{"formula": "Mn2CrVSe6", "sg": "R3", "case": "at 300 K", "xc": "r2SCAN", "frequency below which heat is carried in 100 nm grains (50%) [cm-1]": 61, "frequency below which heat is carried in 100 nm grains (90%) [cm-1]": 132}
{"formula": "trigonal Cr1 S1 Te1", "sg": "P3m1, #156", "case": "calculated at 600 K", "xc": "r2SCAN+rVV10", "cubic forces at classical thermal displacements percent of harmonic": 28, "four phonon percent of heat carrying phonons scattering": 12, "tunnelling percent of conductivity": 4}
{"formula": "NaLuS2", "sg": "R-3m", "xc": "r2SCAN", "lowest optical phonon at the zone centre (negative if imaginary) [cm⁻¹]": 122.6, "mean electronic relative permittivity": 4.834, "long-wavelength refractive index (mean over directions)": 2.199, "birefringence (extraordinary less ordinary index)": -0.281}
{"formula": "tetragonal F1 K2 O10 Sc1 Si4", "sg": "I4/m, #87", "case": "free holes", "xc": "r2SCAN + SOC", "Seebeck coefficient at 600 K (doping 1e+18 per cm³) [μV/K]": 739, "Seebeck coefficient at 600 K (doping 1e+19 per cm³) [μV/K]": 541, "Seebeck coefficient at 600 K (doping 1e+20 per cm³) [μV/K]": 342, "Seebeck coefficient at 600 K (doping 1e+21 per cm³) [μV/K]": 143}
{"formula": "tetragonal manganese tungsten silicide (Mn₂WSi)", "sg": "P4/mmm, #123", "xc": "r2SCAN", "mean Bader charge (Mn) [e]": -0.11, "mean Bader charge (W) [e]": 0.30, "mean Bader charge (Si) [e]": -0.08}
{"formula": "RbPdInCl6", "sg": "P312", "xc": "r2SCAN+rVV10", "distance to the next valence band of its spin [eV]": 0.00}
{"formula": "orthorhombic strontium manganese antimonide (Sr₂MnSb₂)", "sg": "Pnma, #62", "xc": "r2SCAN+rVV10", "electrons per atom (filled shells, Mn 3d)": 5.5, "band centre from the valence band top (filled shells, Mn 3d) [eV]": -3.27, "electrons per atom (filled shells, Sb 5s)": 1.8, "band centre from the valence band top (filled shells, Sb 5s) [eV]": -8.70, "electrons per atom (filled shells, Sb 5p)": 4.8, "band centre from the valence band top (filled shells, Sb 5p) [eV]": -1.71}
{"formula": "trigonal Cs1 F6 Ge1 Li1", "sg": "P312, #149", "case": "(0001) biaxial strain, ε = +3%", "xc": "SevenNet-l3i5 (machine-learned potential)", "volume [Å³/atom]": 18.2}
{"formula": "monoclinic Cl1 K3 Te1", "sg": "P2₁/m, #11", "xc": "HSE06", "theoretical least direct gap [eV]": 2.31, "theoretical band gap with spin-orbit coupling [eV]": 2.24, "theoretical least direct gap with spin-orbit coupling [eV]": 2.24}
{"formula": "Y2RhGa3", "sg": "Cm", "xc": "r2SCAN", "mean Bader basin volume (Y) [Å³]": 15.9, "mean Bader basin volume (Rh) [Å³]": 24.6, "mean Bader basin volume (Ga) [Å³]": 20.6}
{"formula": "RbNa2F3", "sg": "Immm", "xc": "PET-MAD-S 1.6 (machine-learned potential)", "volume [Å³/atom]": 16.0}
{"formula": "Pt₃Si deposited on 6H-SiC(0001̄)", "xc": "r2SCAN", "interface energy [J/m²]": 0.44}
{"formula": "cubic barium thulium niobium oxide (Ba₂TmNbO₆)", "sg": "Fm3̄m, #225", "case": "Tm_Ba center, growth conditions giving the lowest defect formation energy", "xc": "r2SCAN with HSE06 band edges", "remark": "further charges may be stable", "formation energy with Fermi level in mid gap [eV]": 0.37}
{"formula": "monoclinic Cu₆AuZn₂ intermetallic", "sg": "C2/m, #12", "xc": "r2SCAN", "remark": "metallic, and in good metals electrons carry most of the heat", "bulk over shear modulus": 3.58, "longitudinal sound speed [km/s]": 4.44, "transverse sound speed [km/s]": 2.00, "mean sound speed [km/s]": 2.26, "Debye temperature [K]": 289, "minimum lattice thermal conductivity [W/(m K)]": 0.87}
{"formula": "tetragonal YAl₁₁ intermetallic", "sg": "I4₁/amd, #141", "xc": "r2SCAN", "plasma frequency [eV]": 5.56, "rms Fermi velocity [×10⁵ m/s]": 7.25, "resistivity times mean free path [×10⁻¹⁶ Ω m²]": 12.5, "lowest plasma frequency [eV]": 5.05, "highest plasma frequency [eV]": 6.46, "resistivity times mean free path along best axis [×10⁻¹⁶ Ω m²]": 9.82}
{"formula": "triclinic Al1 As4 Ga1 Mn2 O16", "sg": "P1̄, #2", "xc": "HSE06", "largest atomic moment [μB]": 3.25, "magnetisation [T]": 0.00, "lead of parallel spins over the best other order [meV per magnetic atom]": -2}
{"formula": "La3Au3Bi4", "sg": "I-43d", "case": "Te on Bi's site, in the growth that favours it most", "xc": "r2SCAN+rVV10 with HSE06 band edges", "formation energy with Fermi level at valence band top (charge +1) [eV]": 0.07, "formation energy with Fermi level at valence band top (charge 0) [eV]": 0.83}
{"formula": "tetragonal MgTi₄Ni₅ intermetallic", "sg": "P4/mmm, #123", "xc": "r2SCAN", "plasma frequency [eV]": 4.61, "rms Fermi velocity [×10⁵ m/s]": 3.23, "resistivity times mean free path [×10⁻¹⁶ Ω m²]": 7.81, "lowest plasma frequency [eV]": 4.19, "highest plasma frequency [eV]": 4.81, "resistivity times mean free path along best axis [×10⁻¹⁶ Ω m²]": 7.12}
{"formula": "orthorhombic scandium ruthenium rhodium germanide (Sc₃RuRh₂Ge₃)", "sg": "Amm2, #38", "xc": "r2SCAN", "mean Bader basin volume (Sc) [Å³]": 10.6, "mean Bader basin volume (Ru) [Å³]": 19.9, "mean Bader basin volume (Rh) [Å³]": 19.9, "mean Bader basin volume (Ge) [Å³]": 18.6}
{"formula": "Ca2NiGe", "sg": "R3m", "xc": "r2SCAN+rVV10", "formation energy [eV/atom]": -0.46}
{"formula": "orthorhombic calcium chromium protactinium oxide (CaCrPa₂O₈)", "sg": "Cmmm, #65", "xc": "r2SCAN", "hole mass (along a) [m_e]": 6.5, "hole mass (along b) [m_e]": 25, "hole mass (along c) [m_e]": 36}
{"formula": "monoclinic Nd(OH)₂Cl (neodymium hydroxychloride)", "sg": "P2₁/m, #11", "xc": "r2SCAN", "elastic constant (C46) [GPa]": 2.7}
{"formula": "tetragonal lanthanum indium germanide (LaInGe₂)", "sg": "P4/mmm, #123", "xc": "r2SCAN", "width of hyperbolic range [eV]": 0.00, "mean interband ε2 from 800 to 2500 nm": 44}
{"formula": "trigonal Cs2 Dy2 S1 Se3", "sg": "P3m1, #156", "xc": "r2SCAN+rVV10", "remark": "4f levels left out", "theoretical band gap [eV]": 2.08}